Sc₅PtAl₄ in P4/mmm, #123 by r²SCAN → Sc 3d orbital occupancy per atom 1.9, scandium 3d band centre (filled states only, Fermi level at zero) -2.14 eV, Pt 5d orbital occupancy per atom 9.0, platinum 5d band centre (filled states only, Fermi level at zero) -3.91 eV, Al 3p orbital occupancy per atom 2.4, aluminum 3p band centre (filled states only, Fermi level at zero) -2.75 eV
Na₂AgSb in Cmcm, #63 by r2SCAN with spin–orbit coupling (remark: The undoped crystal's own electrons and holes change the coefficient by 10 μV/K or more up to 10¹⁸ per cm³ at 900 K, and the second set's often at heavier doping and lower temperature too. Those values hang on the gap, and on giving electrons and holes the same relaxation time. r2SCAN usually makes a gap too narrow. HSE06 gives these bands a gap of 0.99 eV) → intrinsic σ/τ at 600 K 0.0016 ×10¹⁸ per Ω m s, intrinsic σ/τ at 900 K 0.053 ×10¹⁸ per Ω m s
NaReBr6 in C2/m by r2SCAN+rVV10 → ρλ figure of merit along the worst transport axis 137 ×10⁻¹⁶ Ω m², current spin polarisation P 100 %
HfRhP in F4̄3m, #216 by DFT-LDA → formation energy per atom -1.1 eV/atom
La₂MnPd₄Ge₃ in P4̄m2, #115 by r²SCAN → volume 20 Å^3/atom
KInSe₂ in C2/c, #15 by r2SCAN+rVV10 → CBM effective mass 0.25 m_e
Sc₂GaF₉ in P3̄m1, #164 by GW (G0W0@r2SCAN) → calculated smallest direct gap 11.81 eV, quasiparticle renormalization factor Z at the VBM 0.79, CBM quasiparticle weight Z 0.88, calculated band gap including spin-orbit coupling 11.67 eV, calculated SOC-corrected minimum direct gap 11.80 eV
Sr₃SbBr₃ in Pm3̄m, #221 by HISS → lowest zone-center optical phonon frequency (negative if imaginary) 40.17 cm^-1
BaPd₄CuSb₂ in R3̄m, #166 by r²SCAN → free-carrier plasma energy without interband screening 4.10 eV, minimum unscreened ħω_p over polarizations 1.28 eV, lowest-energy plasmon 11.66 eV, Q_LSP (−ε′/ε″) at 633 nm 0.02, solar energy absorption of an opaque layer 41 %, light transmittance τv of a 10 nm layer 33 %
Sr₃Mn₂PuO₉ in P3̄m1, #164 by r2SCAN+U → E_above_hull 70 meV atom⁻¹, theoretical density 6.62 g/cc
CaAgZnF₆ in P4₂nm, #102 by r²SCAN → antiferromagnetic ordering temperature 2.5 K, mean-field transition temperature TMF 24 K, Weiss temperature θW -28 K
amorphous Si₀.₀₅₄B₀.₆₅₂N₀.₂₉₃:H (8 at.% H, 2.475 g/cm3) by r2SCAN+rVV10 (remark: a learned potential made the glass) → harmonic lattice specific heat CV at 100 K 0.164 J g⁻¹ K⁻¹, harmonic lattice specific heat CV at 150 K 0.353 J g⁻¹ K⁻¹, harmonic lattice specific heat CV at 200 K 0.562 J g⁻¹ K⁻¹, harmonic lattice specific heat CV at 250 K 0.764 J g⁻¹ K⁻¹, harmonic lattice specific heat CV at 300 K 0.947 J g⁻¹ K⁻¹, harmonic lattice specific heat CV at 400 K 1.24 J g⁻¹ K⁻¹
Ge₂WO₅ in P2₁/c, #14 by r²SCAN → volume 16 Å^3/atom
Pd₄PtIn in Cmmm, #65 by r²SCAN → real part ε1 of the complex permittivity for 633 nm light -11, imaginary part of the dielectric function at 633 nm 18
Mn₂Fe₃Nb(PO₄)₆ in R3, #146 by r2SCAN+U → absolute difference between majority- and minority-spin VBM energies 0.33 eV, energy separation between the spin-up and spin-down conduction band minima 0.18 eV
Tl₂CuGeCl₆ in Fm3̄m, #225 by r²SCAN → shortest Cu–Cl distance 2.44 Å, shortest Ge–Cl distance 2.51 Å, shortest Tl–Cl distance 3.50 Å
Nb₄GaB₂P in P6̄m2, #187 by r²SCAN → CIE 1976 lightness 75, a* value 1, CIE b* 0.00, C* 1
Ac2NpO6 in Pnnm by r²SCAN → formation energy per atom -3.5 eV/atom
CaMg₇ in Fm3̄m, #225 by r²SCAN → R(450 nm) 83 %, R(550 nm) 89 %, R(633 nm) 92 %, R(650 nm) 92 %
Sr₂CrSbO₆ in I4/m, #87 by r2SCAN+U → effective mass of electrons in the (001) plane 0.74 m_e, electron mass parallel to the c-axis 0.84 m_e
Ga(IO3)3 in P63, N on O's site, site 6c at 0.13 0.55 0.79, in equilibrium with the phases into which the crystal would decompose by r2SCAN with HSE06 band edges (remark: further charges may be stable) → defect formation energy of the +3 charge state for EF at the valence band edge 2.06 eV, defect formation energy of the +2 charge state for EF at the valence band edge 2.98 eV, defect formation energy of the +1 charge state for EF at the valence band edge 4.22 eV, defect formation energy of the 0 charge state for EF at the valence band edge 5.43 eV, defect formation energy of the -1 charge state for EF at the valence band edge 7.62 eV
Hf₆Ni₇Ga₁₆ in Fm3̄m, #225 by r²SCAN → real part ε1 of the complex permittivity for 633 nm light 3.8, imaginary part of the dielectric function at 633 nm 26
Zn₃Hg₃Se₅Te in P3m1, #156 by Stillinger-Weber (force field) (remark: without LO-TO splitting) → highest-frequency Γ mode without LO–TO splitting 318 cm^-1
Sc₄Ta₂N₇ in I4/mmm, #139 by r2SCAN+rVV10 → magnetic moment 0.0 Bohr magnetons per atom